Computed values

compound & space group & system & theory & remark & result & experiment \\
\hline
BaAg4Cd & No. 65 & - & PBEsol & - & calculated energy gap 0.00 eV & - \\
CuInGaO4 & No. 160 & - & r2SCAN+U & - & Curie temperature 9.0 K; mean-field estimate of the ordering temperature 17 K; Curie-Weiss temperature θCW 17 K; bandwidth of the spin-wave dispersion 13 meV & - \\
V2CrCo & P4/mmm & - & r²SCAN & doubtful & speed of sound (shear waves, polycrystal) 2.909 km s⁻¹; Debye characteristic temperature from elastic data 423.9 K & - \\
LaAgTeS & R-3m & holes & HSE06 + spin-orbit coupling & - & maximum PF/τ at 600 K with a Seebeck coefficient of at least 100 μV/K in magnitude 9.1 ×10¹⁰ W/(m K² s) & - \\
BaSi2O5 & C2/c & Ba vacancy, site 8f at 0.16 0.45 0.44, in the growth that favours it most & r2SCAN with HSE06 band edges & further charges may be stable & defect formation enthalpy with the Fermi energy at midgap 1.63 eV & - \\
calcium molybdate & No. 60 & - & r²SCAN & - & K0 75 GPa & CaMoO4 (scheelite, I41/a): bulk modulus 81.5 GPa (298 K, isothermal, K' fixed at 4, high-pressure X-ray diffraction) \\
Zn3InAlO6 & No. 160 & - & r²SCAN & - & average Bader charge of Zn 1.30 e; average Bader charge of In 1.95 e; average Bader charge of Al 2.57 e; average Bader charge of O -1.41 e & - \\
MgV4AlC2 & No. 187 & - & PET-OMat-S (machine-learned potential) & - & Voigt–Reuss–Hill shear modulus 87.40 GPa; Young's modulus (Voigt–Reuss–Hill average) 214.2 GPa; C11 262.4 GPa; C12 65.72 GPa; C13 70.42 GPa; C33 231.9 GPa & - \\
W4Ni3 & No. 191 & - & SCAN & - & DOS near EF (about ±0.2 eV) 1.109 states/eV per atom & - \\
La7Pd17P12 & No. 12 & - & r²SCAN & - & occupation n_3p per P atom 3.6; barycentre of the filled part of the P 3p band referenced to the Fermi energy -4.02 eV & - \\
hematite (ferric oxide) & - & - & r2SCAN+U & - & elongation of the Wulff shape 1; flatness of the Wulff polyhedron 1.01; area fraction of the dominant facet family in the Wulff shape 37 %; Wulff-averaged surface energy 1.40 J m⁻²; 5 nm particle formation energy -1.592 eV per atom; ECS sphericity 0.96 & mean surface energy 1.35 J/m² (300 K) \\
arsenic triselenide & No. 2 & - & r2SCAN + spin-orbit coupling & - & largest principal value of the undoped σ/τ tensor at 900 K 0.0018 ×10¹⁸ per Ω m s; second-largest principal value of intrinsic σ/τ at 900 K 0.0011 ×10¹⁸ per Ω m s; electrical conductivity divided by relaxation time (undoped, third-best conducting axis, 900 K) 0.00066 ×10¹⁸ per Ω m s & - \\